r²SCAN+U predicts that calcium lanthanum vanadium oxide (CaLa2VO6) (space group P21/c, No. 14) has a mean atomic spin moment of vanadium including its induced spin density of 1 μB.